Calculated properties

crystal, space group, theory, unit cell volume [Å³], number of atoms in the cell, volume per atom [Å³]
BaMgBiTaO₆, F4̄3m, MACE-MPA-0 (machine-learned potential), 538.0, 40, 13.45